Co4MoTa in F-43m, cubic by r2SCAN → ε2^inter(0.5 eV) 92, ε2^inter(0.75 eV) 102, ε2^inter(1 eV) 71, ε2^inter(1.25 eV) 43, ε2^inter(1.5 eV) 30, ε2^inter(2 eV) 28
Pd6AuZn5 in Immm by r2SCAN → ε2^inter(3 eV) 9.8, ε2^inter(5 eV) 5.3